Compound; Symmetry; Theory; Result
La2Co2Al; C2/c; r²SCAN; "d_NN(Co–Co) 2.38 Å; minimum Co–Al interatomic distance 2.60 Å; minimum La–Co interatomic distance 2.90 Å"
C2H3N3O4SZn; P-1; r2SCAN+rVV10; "minimum N–H interatomic distance 1.05 Å; minimum C–H interatomic distance 1.08 Å; minimum C–N interatomic distance 1.31 Å; minimum O–S interatomic distance 1.47 Å; minimum Zn–O interatomic distance 1.94 Å"
MgCoCr4O8; I-4m2; r2SCAN+U; "minimum Mg–O interatomic distance 1.97 Å; minimum Co–O interatomic distance 1.98 Å; minimum Cr–O interatomic distance 2.00 Å"
Ag4SnBr6; Cm; r2SCAN+rVV10; "minimum Sn–Br interatomic distance 2.79 Å; minimum Ag–Br interatomic distance 2.81 Å"
Cs2Rb3KF6; C2/m; r²SCAN; "minimum K–F interatomic distance 2.75 Å; minimum Rb–F interatomic distance 2.76 Å; minimum Cs–F interatomic distance 2.90 Å"
CaY3In4; R-3m; r²SCAN; "minimum Y–In interatomic distance 3.24 Å; minimum Ca–In interatomic distance 3.27 Å"
Tutton salt Rb2Mg(SO4)2·6H2O; -; r²SCAN; "minimum H–O interatomic distance 0.98 Å; minimum S–O interatomic distance 1.48 Å; minimum Mg–O interatomic distance 2.03 Å; minimum Rb–O interatomic distance 2.86 Å"
SrCa7Mn5Ti3O23; P1; r2SCAN+U; "minimum Ti–O interatomic distance 1.76 Å; minimum Mn–O interatomic distance 1.87 Å; minimum Ca–O interatomic distance 2.31 Å; minimum Sr–O interatomic distance 2.45 Å"
WAlGe; I4mm; r²SCAN; "minimum W–Ge interatomic distance 2.66 Å; minimum Al–Ge interatomic distance 2.72 Å"
TlErIn2Br6; R3; r2SCAN+rVV10; "minimum Er–Br interatomic distance 2.75 Å; minimum Tl–Br interatomic distance 3.17 Å; minimum In–Br interatomic distance 3.19 Å"
LiSrNb2O6F; I-4m2; r²SCAN; "minimum Nb–O interatomic distance 1.77 Å; minimum Li–O interatomic distance 2.11 Å; minimum Nb–F interatomic distance 2.42 Å; minimum Sr–O interatomic distance 2.69 Å"
Ba2GdBiO6; C2/m; r²SCAN; "minimum Bi–O interatomic distance 2.10 Å; minimum Gd–O interatomic distance 2.26 Å; minimum Ba–O interatomic distance 2.73 Å"
Ag15In4Sn; P4/mmm; r²SCAN; "minimum Ag–In interatomic distance 2.96 Å; minimum Ag–Sn interatomic distance 2.96 Å"
Hf2InC (hafnium indium carbide); R-3m; r²SCAN; "minimum Hf–C interatomic distance 2.27 Å; minimum Hf–In interatomic distance 3.13 Å"
V2Al3; P4/m; r²SCAN; "d_NN(Al–Al) 2.59 Å; minimum V–Al interatomic distance 2.61 Å"
Ba2SrAu; Cmcm; r²SCAN; "minimum Sr–Au interatomic distance 3.16 Å; minimum Ba–Au interatomic distance 3.39 Å"
La2AuIn7; P4mm; r²SCAN; "minimum Au–In interatomic distance 2.62 Å; d_NN(In–In) 2.72 Å; minimum La–In interatomic distance 3.57 Å"
Ti3PdZn2; Pmmm; r²SCAN; "minimum Ti–Zn interatomic distance 2.78 Å; minimum Ti–Pd interatomic distance 2.79 Å"
Fe7Sb10O18Cl8; P-1; r2SCAN+U+rVV10; "minimum Fe–O interatomic distance 1.90 Å; minimum Sb–O interatomic distance 1.94 Å; minimum Fe–Cl interatomic distance 2.48 Å"
CaU2Si2O10(OH)2·5H2O; P21; r²SCAN; "minimum H–O interatomic distance 0.97 Å; minimum Si–O interatomic distance 1.61 Å; minimum U–O interatomic distance 1.82 Å; minimum Ca–O interatomic distance 2.37 Å"
BaPt2Ga; R-3m; r²SCAN; "minimum Pt–Ga interatomic distance 2.60 Å; minimum Ba–Pt interatomic distance 3.32 Å"
antiperovskite La3InO; Pm-3m; r2SCAN+rVV10; "minimum La–O interatomic distance 2.53 Å; minimum La–In interatomic distance 3.58 Å"
ZnV2S4; Ima2; r²SCAN; "minimum Zn–S interatomic distance 2.28 Å; minimum V–S interatomic distance 2.35 Å"
Ag2ScGaS4; I-4; r²SCAN; "minimum Ga–S interatomic distance 2.28 Å; minimum Sc–S interatomic distance 2.45 Å; minimum Ag–S interatomic distance 2.55 Å"
YSc2Zn9; R-3m; r²SCAN; "d_NN(Zn–Zn) 2.57 Å; minimum Sc–Zn interatomic distance 3.00 Å; minimum Y–Zn interatomic distance 3.03 Å"
Sr2Ca2BiSbO; I4mm; r2SCAN+rVV10; "minimum Ca–O interatomic distance 2.40 Å; minimum Sr–O interatomic distance 2.73 Å; minimum Ca–Sb interatomic distance 3.28 Å; minimum Ca–Bi interatomic distance 3.33 Å"
Rb3Ag4Cl9; R-3m; r2SCAN+rVV10; "minimum Ag–Cl interatomic distance 2.55 Å; minimum Rb–Cl interatomic distance 3.31 Å"
tetragonal NiZn; -; r²SCAN; minimum Ni–Zn interatomic distance 2.48 Å
CsRbAu2Se2; Amm2; r2SCAN+rVV10; "minimum Au–Se interatomic distance 2.43 Å; minimum Rb–Se interatomic distance 3.51 Å; minimum Cs–Se interatomic distance 3.53 Å"
Sc2HfPd3; Cmmm; r²SCAN; "minimum Hf–Pd interatomic distance 2.75 Å; minimum Sc–Pd interatomic distance 2.85 Å"
K4GeO4 (potassium orthogermanate); P21/c; r²SCAN; "minimum Ge–O interatomic distance 1.77 Å; minimum K–O interatomic distance 2.58 Å"
Sr3VN3; P63/m; r²SCAN; "minimum V–N interatomic distance 1.80 Å; minimum Sr–N interatomic distance 2.60 Å"